According to r2SCAN meta-GGA, Zn3Au2Pt (space group P4/mmm, No. 123) has a formation energy per atom of -0.34 eV/atom.
At the PET-OMAD-S (machine-learned potential) level, cadmium gallate (space group P-42m, No. 111) shows a frequency of the lowest Γ-point optical mode (negative values denote imaginary frequencies) of 77.15 cm⁻¹.
According to r2SCAN meta-GGA, Mn2CeB6 (space group Immm, No. 71) has an orbital-resolved DOS at E_F for Ce 5d (eV⁻¹ per Ce atom) of 0.16, an orbital-resolved DOS at E_F for Ce 4f (eV⁻¹ per Ce atom) of 1.09, an orbital-resolved DOS at E_F for Mn 3d (eV⁻¹ per Mn atom) of 0.60 and an orbital-resolved DOS at E_F for B 2p (eV⁻¹ per B atom) of 0.10.
At the r2SCAN meta-GGA level, Ga2ZnSiAs4 (space group I-42m, No. 121) shows a conduction-band effective mass parallel to the ab plane of 0.15 m₀ and an electron effective mass m_e* along the c direction of 0.16 m₀.
According to r²SCAN+rVV10, a freestanding sheet of V3S2 (space group I4/mmm, No. 139) (3 layers) has an energy of cleavage of 0.53 J m⁻².
At the r2SCAN meta-GGA level, Na3Y(CO3)3 (space group Ama2) shows a mean Bader atomic volume of sodium of 8.1 Å^3, a mean Bader atomic volume of yttrium of 12.0 Å^3, a mean Bader atomic volume of carbon of 3.3 Å^3 and a mean Bader atomic volume of oxygen of 15.1 Å^3.
At the r²SCAN+rVV10 level, Bi2Sc2Sr2As (space group I4/mmm, No. 139) shows an absorption cross section per unit volume of a small sphere in water from 400 to 700 nm of 13 μm²/μm³ and an absorption cross section per unit volume of a small sphere in water from 700 to 1350 nm of 5.4 μm²/μm³.
At the r²SCAN+rVV10 level, C16H15F6N2P (space group P-1) shows a mean Bader atomic volume of carbon of 10.6 Å^3, a mean Bader atomic volume of hydrogen of 6.2 Å^3, a mean Bader atomic volume of phosphorus of 2.2 Å^3, a mean Bader atomic volume of nitrogen of 11.1 Å^3 and a mean Bader atomic volume of fluorine of 15.0 Å^3.
According to r2SCAN meta-GGA, InRhPr (space group P-62m, No. 189) has an a-axis plasma energy of 2.9 eV and a plasma frequency ω_p along c of 4.2 eV.
At the r2SCAN meta-GGA level, Pr2O2S (space group P-3m1) shows a root-mean-square displacement of Pr along one axis at 298 K of 0.066 Å, a root-mean-square displacement of O along one axis at 298 K of 0.079 Å and a root-mean-square displacement of S along one axis at 298 K of 0.079 Å.
At the r²SCAN+SOC level, holes in Ag5VS4F2 (space group Amm2) (remark: The undoped crystal's own electrons and holes change the coefficient by 10 μV/K or more up to 10¹⁹ per cm³ at 600 K and up to 10²⁰ at 900 K, and the second set's often at heavier doping and lower temperature too. Those values hang on the gap, and on giving electrons and holes the same relaxation time. r2SCAN usually makes a gap too narrow. HSE06 gives these bands a gap of 1.10 eV) shows a S (600 K, doping 1e+18 cm⁻³) of 134 uV/K, a S (600 K, doping 1e+19 cm⁻³) of 442 uV/K, a S (600 K, doping 1e+20 cm⁻³) of 316 uV/K and a S (600 K, doping 1e+21 cm⁻³) of 135 uV/K.
At the r²SCAN+rVV10 level, KCrS3 (space group Immm) shows a V/N of 24.6 Å³/atom.
According to r2SCAN meta-GGA, Pt3SrGe2 (space group P6/mmm, No. 191) has a DOS at E_F with SOC of 0.65 per eV per atom.
At the r2SCAN meta-GGA level, L21 InZrPd2 shows a 4d orbital population per Pd atom (occupied states) of 9.2, a mean energy of the filled palladium 4d states measured from the Fermi level of -3.52 eV, a 4d orbital population per Zr atom (occupied states) of 2.8, a mean energy of the filled zirconium 4d states measured from the Fermi level of -2.70 eV, a 5s orbital population per In atom (occupied states) of 1.1 and a mean energy of the filled indium 5s states measured from the Fermi level of -6.39 eV.
According to r²SCAN+rVV10 with HSE06 band edges, a Nb(110) contact to BaSiN2(010) (remark: this method failed a lab check: a barrier's change between two metals on one substrate) has an electron injection barrier of 3.70 eV and a hole injection barrier of 0.438 eV.
According to r2SCAN meta-GGA, IrRh6Ta (space group P4/mmm, No. 123) (remark: metallic, and in good metals electrons carry most of the heat) has a K/μ of 1.86, a speed of sound (longitudinal) of 5.89 km s⁻¹, a transverse sound velocity of 3.30 km s⁻¹, a Debye velocity of 3.67 km s⁻¹, a θ_Debye of 452 K and a lower limit of lattice thermal conductivity of 1.2 W/m-K.